Simulation summary

Q: What does r²SCAN give for InAl2N3 [Cc, No. 9]?
A: The effective longitudinal optical phonon frequency is 92 meV.

Task: estimate the r²SCAN result for YNbRh2Sb2 [Pmn21, No. 31].
Answer: effective longitudinal optical phonon frequency 27 meV